DFT results

Crystal, Space group, Functional, Remark, Result
C16H10Cl4O6Zn, P-1, r2SCAN+rVV10, -, volume of the unit cell (74 atoms) 867.3 Å³
K3GaWN4, Pnna, GGA-PBEsol, -, volume of the unit cell 662.4 Å³; number of formula units Z 4; volume per atom 18.40 Å³
Cd3Ga2, P-3m1, MS-B86bl, -, volume of the unit cell (Z = 1) 112.4 Å³
Cu2InAlO4, P-3m1, GGA-PBE, -, volume of the unit cell 97.76 Å³; number of formula units Z 1; volume per atom 12.22 Å³
HgGaAlTe2Se2, C2, PET-OMAD-S+D3(BJ) (machine-learned potential), -, volume of the unit cell 378.5 Å³; number of atoms in the cell 14
Cd6HgSe3Te4, R3m, Stillinger-Weber (force field), -, volume of the unit cell (hexagonal axes) 1309 Å³; number of atoms in the cell 42
Mn2FeGeN, I4/mcm, GGA-PBEsol, -, volume of the unit cell (Z = 4) 202.4 Å³
La2Mg12Ga7, P-3, r²SCAN, -, volume of the unit cell 460.5 Å³; number of formula units Z 1; volume per atom 21.93 Å³
CaNiSn2Ge, I4mm, MACE-MPA-0 (machine-learned potential), -, volume of the unit cell 225.2 Å³; number of formula units Z 2
Co2VO4, Cm, r2SCAN+U, -, volume of the unit cell (28 atoms) 295.7 Å³
BiSbOSe2, Cmc21, SevenNet-l3i5 (machine-learned potential), -, volume of the unit cell (Z = 4) 480.6 Å³
RhPtSn, Pnma, r²SCAN, -, volume of the unit cell 196.3 Å³; number of formula units Z 4
FeIn2SiSe6, P-1, r2SCAN+rVV10, -, volume of the unit cell (20 atoms) 488.4 Å³; volume per atom 24.42 Å³
Sr2Ga3Si4, C2/m, r²SCAN, -, volume of the unit cell (Z = 16) 3256 Å³
Ca2PdB2N2, Immm, r²SCAN, -, volume of the unit cell (14 atoms) 193.2 Å³; volume per atom 13.80 Å³
CrWN2, P-6m2, GGA-PBEsol, not the ground state; doubtful, volume of the unit cell (4 atoms) 36.45 Å³
Hf2ZrSn3N8, C2/m, GGA-PBE, -, volume of the unit cell 384.4 Å³; number of formula units Z 2
WAl4, I4/m, r2SCAN+SOC, -, volume of the unit cell (Z = 2) 151.0 Å³
CrMn3Ni2, Amm2, r²SCAN, -, volume of the unit cell (Z = 2) 126.3 Å³
ZrHfO4, P4/mmm, MACE-MPA-0 (machine-learned potential), -, volume of the unit cell (6 atoms) 66.97 Å³
SrYTe2, R-3m, r²SCAN, -, volume of the unit cell (hexagonal axes) 393.5 Å³; number of atoms in the cell 12; volume per atom 32.79 Å³
AgPtSe2, C2/m, r2SCAN+rVV10, -, volume of the unit cell 324.5 Å³; number of atoms in the cell 16; volume per atom 20.28 Å³
MgGaAl, I41/amd, r²SCAN, -, volume of the unit cell (24 atoms) 427.9 Å³
CsKSn2O3, R-3m, r2SCAN+rVV10, -, "volume of the unit cell (hexagonal axes, 21 atoms) 494.8 Å³"